DFT results

[TPSS] HgMoO4 [P2/c]: formation energy = -1.4 eV per atom